Simulation summary

| formula | symmetry | functional | remark | result |
|---|---|---|---|---|
| HfMo2N3 | P-3m1 | PBEsol | - | unit cell volume 124.2 Å³; number of formula units Z 2; volume per atom 10.35 Å³ |
| brookite titanium dioxide | - | r2SCANh | - | unit cell volume 254.9 Å³; number of formula units Z 8; volume per atom 10.62 Å³ |
| Zn3Fe2(SeO3)6 | P21/c | r2SCAN+U | - | cell volume V 800.4 Å³; number of formula units Z 2 |
| WTiSe4 | P-6m2 | GFN1-xTB (tight binding) | doubtful: it relaxed to a cell whose proportions differ from the given one's by over 8% | cell volume V 112.8 Å³; number of formula units Z 1 |
| WRuN2 | P3m1 | MS-PBEl | - | cell volume (Z = 1) 45.40 Å³ |
| HgZnPb2As4 | I-4 | PBEsol | - | unit cell volume 446.7 Å³; number of atoms in the cell 16; volume per atom 27.92 Å³ |
| MgCdTeS | Pm | PET-MAD-S 1.6 (machine-learned potential) | - | conventional cell volume 235.2 Å³; number of formula units Z 2; volume per atom 29.40 Å³ |
| MgCd5 | P-62m | PBEsol | - | volume of the conventional unit cell (6 atoms) 124.1 Å³ |
| C6H4BClF3PO2 | C2/c | SevenNet-0+D3(BJ) (machine-learned potential) | - | conventional cell volume 1809 Å³; number of atoms in the cell 144 |
| GaIn3P4 | Cm | PBEsol | - | volume of the conventional unit cell 383.0 Å³; number of formula units Z 2 |
| Sn3Sb2SeI4 | R3m | r2SCAN+rVV10 | - | unit-cell volume (hexagonal axes) 1090 Å³; number of atoms in the cell 30; volume per atom 36.32 Å³ |
| Zr2Ir5Al | Pbam | r2SCAN | - | cell volume V 249.0 Å³; number of atoms in the cell 16 |
| Pb2TiSnO6 | Fm-3m | PBE+U | - | unit-cell volume (Z = 4) 534.0 Å³; volume per atom 13.35 Å³ |
| Sr2HfCo4Si4 | I4/mmm | r2SCAN | - | volume of the conventional unit cell (Z = 2) 398.0 Å³ |
| arsenic trioxide (As2O3) | P2/c | r2SCAN+D4 | - | unit-cell volume 281.6 Å³; number of atoms in the cell 20 |
| sodium lanthanum titanate (NaLaTi2O6) | I-42m | PBE | - | volume of the conventional unit cell (Z = 2) 235.6 Å³; volume per atom 11.78 Å³ |
| PbSrSn2O6 | P4/mmm | PBE | - | unit-cell volume (Z = 1) 139.8 Å³; volume per atom 13.98 Å³ |
| SnHfTa2S8 | P2/m | vdW-DF-C09 | - | unit cell volume (Z = 1) 243.7 Å³ |
| AlB5N6 | P31m | SevenNet-l3i5 (machine-learned potential) | - | unit cell volume (Z = 1) 79.87 Å³; volume per atom 6.656 Å³ |
| cobalt disilicide (CoSi2) | Pnnm | PBEsol | - | unit cell volume 78.37 Å³; number of formula units Z 2 |
| Hf2SnGeO8 | Cmm2 | PET-OMat-S (machine-learned potential) | - | conventional cell volume 286.4 Å³; number of atoms in the cell 24 |
| Li2U3V2O15 | I41/amd | r2SCAN | - | unit cell volume 1337 Å³; number of atoms in the cell 88 |
| W2S3Se | Pmm2 | GFN1-xTB (tight binding) | doubtful: it relaxed to a cell whose proportions differ from the given one's by over 8% | unit cell volume 209.5 Å³; number of formula units Z 2 |
| chalcopyrite GaAlAs2 | - | PBEsol | - | conventional cell volume (16 atoms) 364.9 Å³; volume per atom 22.80 Å³ |
| NbRh8 | I4/mmm | SevenNet-l3i5 (machine-learned potential) | - | conventional cell volume (Z = 2) 263.7 Å³ |
| Pd13In3 | Amm2 | r2SCAN | - | cell volume V 504.0 Å³; number of formula units Z 2 |
| gallium phosphide (GaP) | R-3m | PET-OMAD-S (machine-learned potential) | - | unit cell volume (hexagonal axes, Z = 6) 241.3 Å³ |
| CaAl2Si2O7(OH)2·H2O | Cmcm | PBE | - | volume of the conventional unit cell (76 atoms) 697.7 Å³ |
| PrBiO3 | R3c | r2SCAN | - | volume of the conventional unit cell (hexagonal axes, Z = 6) 510.3 Å³; volume per atom 17.01 Å³ |
| Cd2SSe | I-42d | Stillinger-Weber (force field) | - | unit-cell volume 419.6 Å³; number of formula units Z 4 |
| In4AlSb5 | R3m | HSE06 | - | unit cell volume (hexagonal axes) 1016 Å³; number of formula units Z 3 |
| Pt2CoSi | Fmmm | PBEsol | - | conventional cell volume (32 atoms) 417.8 Å³ |